DFT (r2SCAN) gives tetragonal CdPdF4 (No. 140) a net magnetic moment of 0.00 μB/formula unit. rev-vdW-DF2 gives VSeTe (P-6m2) (remark: another spin order may be lower) a magnetic moment of 0.80 μB/formula unit. DFT-PBE gives LaMgNi (Pnma) a total spin moment per formula unit of 0.00 μB. HSE12s gives NaTiFeBiO6 (R3) (remark: doubtful: the run may have ended in a false, metastable or unconverged electronic or spin state; another spin order may be lower) a net magnetic moment of 2.0 μB per formula unit. DFT (r2SCAN) gives tetragonal NaMnO2 (sodium manganese dioxide) (No. 141) a total magnetic moment per formula unit of 0.00 μB. r2SCAN+rVV10 predicts that AgC4N3 (Ima2) has a total magnetic moment of 0.00 μB per formula unit. DFT-PBEsol gives tetragonal ThSnSe (No. 139) a magnetic moment of 0.00 μB/formula unit. r2SCAN+rVV10 gives cubic PdTl3I (No. 221) a net magnetic moment of 0.00 μB/formula unit. DFT (r2SCAN) predicts that orthorhombic Fe5CoAl6 (No. 65) (remark: another spin order may be lower) has a total spin moment of 5.51 μB per formula unit. DFT (r2SCAN) gives orthorhombic Cu2OF2 (No. 70) a total spin moment of 0.00 μB/formula unit. DFT (r2SCAN) gives orthorhombic NaSrNiGe (No. 63) a magnetic moment of 0.00 μB/formula unit. DFT (r2SCAN) gives CaTi2O4 (Cmcm) a total magnetic moment of 0.00 μB per formula unit. DFT (LDA) predicts that tetragonal UCuBi2 (No. 129) (remark: not the ground state) has a net moment of 2.34 μB per formula unit. DFT (r2SCAN) gives rhombohedral ZrTiN2 (No. 166) a net magnetic moment of 0.00 μB/formula unit. DFT (r2SCAN) predicts that trigonal Ba2BeIrO6 (No. 164) has a net moment per formula unit of 0.00 μB. DFT-PBEsol predicts that Fe3Pt2Ni (C2/m) has a magnetic moment of 9.68 μB/formula unit. DFT (r2SCAN) predicts that monoclinic Mg2GeO4 (magnesium orthogermanate) (No. 12) has a net magnetic moment of 0.00 μB/formula unit. DFT-PBEsol gives rhombohedral Co2PtNi3 (No. 166) a total spin moment of 5.70 μB/formula unit. DFT (r2SCAN) predicts that monoclinic Li3BaYMg2Sb4 (No. 11) has a magnetic moment per formula unit of 0.00 μB. r2SCAN+U predicts that monoclinic AcFe2RhO6(O2) (No. 10) has a total magnetic moment of 0.00 μB per formula unit. DFT (r2SCAN) predicts that orthorhombic Cu2CoPtAl4 (No. 65) (remark: another spin order may be lower) has a magnetic moment per formula unit of 1.02 μB. r2SCAN+rVV10 gives trigonal BiAuS2 (No. 152) a total spin moment of 0.00 μB/formula unit. DFT-PBEsol gives trigonal RhNiCu (No. 156) a total magnetic moment of 1.13 μB/formula unit. DFT (r2SCAN) predicts that monoclinic Tm2GaGe (No. 11) (remark: 4f moments left out) has a net magnetic moment of 0.00 μB/formula unit. DFT (r2SCAN) gives orthorhombic MnPt3O6 (No. 65) (remark: not the ground state) a total magnetic moment of 5.00 μB/formula unit. r2SCAN+rVV10 predicts that Sc3Se3S (P21/m) has a magnetic moment of 0.00 μB/formula unit. r2SCAN+rVV10 gives monoclinic Li2TbYTe4 (No. 8) (remark: 4f moments left out) a magnetic moment per formula unit of 0.00 μB. r2SCAN+rVV10 gives orthorhombic KCo2Se2Br2 (No. 71) a total magnetic moment per formula unit of 0.00 μB. DFT-PBEsol predicts that Sr2NiMoSe6 (Fm-3m) (remark: another spin order may be lower) has a total spin moment of 1.10 μB/formula unit. DFT (r2SCAN) predicts that tetragonal Ta4NiBe (No. 124) has a net magnetic moment of 0.00 μB per formula unit. DFT (r2SCAN) gives hexagonal LaCo (No. 194) a total magnetic moment per formula unit of 0.00 μB. r2SCAN+rVV10 gives rhombohedral MgHg3O4 (No. 166) a total magnetic moment of 0.00 μB/formula unit.